With r2SCAN, we obtain for monoclinic Hf3CoBi [No. 11] a cell volume V (Z = 2) of 207.6 Å³.
With r2SCAN, we obtain for monoclinic NaCa2HSiO4 [No. 4] a cell volume V (18 atoms) of 255.6 Å³.
Calculations on monoclinic ordered In0.2Al0.2Ga0.6P0.2As0.8 [No. 8] with PET-OMAD-S (machine-learned potential) yield a cell volume V (20 atoms) of 464.5 Å³ and a volume per atom of 23.23 Å³.
Calculations on monoclinic ordered Zr0.5Ti0.5SeTe [No. 10] with LDA yield a cell volume V of 143.0 Å³ and a number of atoms in the cell of 6.
Calculations on Cu3Au-type Pt3Sn with MS2 yield a cell volume V of 64.36 Å³ and a number of formula units Z of 1.
Calculations on orthorhombic Ta2Se5 [No. 65] with r2SCAN yield a cell volume V (14 atoms) of 397.5 Å³ and a volume per atom of 28.39 Å³.
Calculations on monoclinic C10H12O4S [No. 4] with r2SCAN+rVV10 yield a cell volume V of 506.5 Å³, a number of formula units Z of 2 and a volume per atom of 9.380 Å³.
With r2SCAN, we obtain for La2CrFeB8 [Amm2] a cell volume V (24 atoms) of 259.5 Å³.
Calculations on orthorhombic TmTa4B10 [No. 65] with r2SCAN yield a cell volume V of 283.5 Å³, a number of formula units Z of 2 and a volume per atom of 9.450 Å³.
With SevenNet-l3i5 (machine-learned potential), we obtain for orthorhombic Zr6C2O [No. 58] a cell volume V of 301.3 Å³ and a number of atoms in the cell of 18.
With PET-OMat-S (machine-learned potential), we obtain for orthorhombic Sc5Si2Te2 [No. 64] a cell volume V (Z = 4) of 773.6 Å³.
With r2SCAN, we obtain for cubic Ti6ZnGa [No. 200] a cell volume V (8 atoms) of 128.2 Å³.
Calculations on cubic AuZnAl [No. 216] with r2SCAN yield a cell volume V of 217.2 Å³ and a number of formula units Z of 4.
With r2SCAN, we obtain for tetragonal K2ZnSnTe4 [No. 121] a cell volume V (Z = 2) of 540.3 Å³.
With MACE-MPA-0 (machine-learned potential), we obtain for monoclinic Pb2SnZnSe4 [No. 6] a cell volume V of 262.4 Å³ and a number of atoms in the cell of 8.
With PBE, we obtain for B1 TiO a cell volume V of 78.48 Å³ and a number of atoms in the cell of 8.
With r2SCAN, we obtain for orthorhombic Ca3Sn2O7 [No. 36] a cell volume V of 625.4 Å³, a number of formula units Z of 4 and a volume per atom of 13.03 Å³.
With HSE06, we obtain for triclinic Mg10N4SeS3 [No. 1] a cell volume V of 271.4 Å³ and a number of formula units Z of 1.
Calculations on trigonal CsKThBr6 [No. 163] with r2SCAN+rVV10 yield a cell volume V (18 atoms) of 789.1 Å³.
With PBE, we obtain for cubic La3AlB [No. 221] a cell volume V (5 atoms) of 148.2 Å³ and a volume per atom of 29.64 Å³.
With r2SCAN, we obtain for orthorhombic Ho2Ni2In [No. 65] a cell volume V of 197.8 Å³, a number of atoms in the cell of 10 and a volume per atom of 19.78 Å³.
Calculations on tetragonal LaLuN2 [No. 123] with PET-OMat-S (machine-learned potential) yield a cell volume V of 64.81 Å³, a number of atoms in the cell of 4 and a volume per atom of 16.20 Å³.
Calculations on Zn2PAs3 [Cmc21] with r2SCAN yield a cell volume V of 517.2 Å³ and a number of formula units Z of 4.
With r2SCAN, we obtain for hexagonal BaAgPb [No. 194] a cell volume V of 201.1 Å³, a number of formula units Z of 2 and a volume per atom of 33.52 Å³.